[r2SCAN+U] MgNiP2O7 (space group Cc): unit cell volume = 474.3 Å³, number of formula units Z = 4